Calculated properties

Within DFT (PBE), Sr2ZrPbO6 (space group Amm2, no. 38) is found to have a unit cell volume of 305.3 Å³, a number of atoms in the cell of 20 and a volume per atom of 15.26 Å³. Within PET-OMat-S (machine-learned potential), TaNbVW (space group F-43m, no. 216) is found to have a unit cell volume (16 atoms) of 265.4 Å³. Within BLYP, HfCr2N (space group Cmmm, no. 65) is found to have a cell volume of 103.1 Å³, a number of atoms in the cell of 8 and a volume per atom of 12.89 Å³. Within DFT (PBE), Ir3VO6 (space group R3, no. 146) is found to have a cell volume V (hexagonal axes, Z = 3) of 329.8 Å³. La6NiRuIn2 (space group R-3, no. 148) was studied in r2SCAN meta-GGA, where its unit cell volume (hexagonal axes) equals 954.0 Å³, its number of atoms in the cell equals 30 and its volume per atom equals 31.80 Å³. Zr6Ga2P (space group P-62m, no. 189) was studied in N12, where its cell volume V (Z = 1) equals 174.2 Å³. tantalum monocarbide (space group R3m, no. 160) was studied in DFT (PBEsol), where its volume of the conventional unit cell (hexagonal axes) equals 905.7 Å³ and its number of formula units Z equals 33. RuCoAl2 (space group Fm-3m, no. 225) was studied in DFT (PBE), where its cell volume V (Z = 4) equals 202.2 Å³ and its volume per atom equals 12.64 Å³. TaTiN2 (space group P-6) was studied in DFT (PBEsol), where its unit cell volume (12 atoms) equals 129.1 Å³. Sr2GeSe3 (space group C2/c, no. 15) was studied in r²SCAN+rVV10, where its volume of the conventional unit cell (Z = 4) equals 681.4 Å³. Within SevenNet-l3i5+D3(BJ) (machine-learned potential), ScY2AlN4 (space group P-42m) is found to have a volume of the unit cell of 120.2 Å³, a number of formula units Z of 1 and a volume per atom of 15.02 Å³. Within SevenNet-l3i5 (machine-learned potential), Cu4NH (space group P-43m, no. 215) is found to have a cell volume (Z = 1) of 64.98 Å³ and a volume per atom of 10.83 Å³. Within r2SCAN meta-GGA, LiBeAs (space group P63/mmc) is found to have a cell volume of 93.20 Å³ and a number of formula units Z of 2. Ag3PO4 (space group R3c) was studied in DFT-LDA, where its unit cell volume (hexagonal axes, Z = 6) equals 618.6 Å³ and its volume per atom equals 12.89 Å³. Within TPSS, Yb2NbAsO8 (space group I-4m2, no. 119) is found to have a unit cell volume of 323.9 Å³, a number of formula units Z of 2 and a volume per atom of 13.50 Å³. Ca4H5F3 (space group P-43m, no. 215) was studied in PET-OMAD-S (machine-learned potential), where its volume of the unit cell (Z = 1) equals 156.5 Å³. Ga2Al2PAs3 (space group Pmm2) was studied in MACE-MPA-0 (machine-learned potential), where its unit cell volume equals 182.4 Å³ and its number of formula units Z equals 1. ordered Sr0.5Ca0.5RuSi0.25Ge0.75 (space group I4mm, no. 107) was studied in r2SCAN meta-GGA, where its unit-cell volume (24 atoms) equals 522.6 Å³. dirubidium hexafluoromanganate (space group Fm-3m, no. 225) was studied in DFT (PBEsol), where its unit cell volume (36 atoms) equals 606.3 Å³. SnC3Si20 (space group P3m1, no. 156) was studied in GFN1-xTB (tight binding), where its conventional cell volume equals 462.7 Å³ and its number of formula units Z equals 1. Within r2SCAN meta-GGA, La4RhGe (space group C2/c, no. 15) is found to have a unit cell volume of 705.1 Å³ and a number of formula units Z of 4. Within r2SCAN meta-GGA, CoSn (space group C2/m, no. 12) is found to have a volume of the conventional unit cell (16 atoms) of 264.0 Å³. thortveitite-type magnesium diarsenate was studied in CHGNet 0.3.0 (machine-learned potential), where its cell volume equals 271.1 Å³, its number of atoms in the cell equals 22 and its volume per atom equals 12.32 Å³. Ba3Mg5Ge4 (space group P-43m, no. 215) was studied in r2SCAN meta-GGA, where its unit cell volume equals 360.1 Å³ and its number of atoms in the cell equals 12.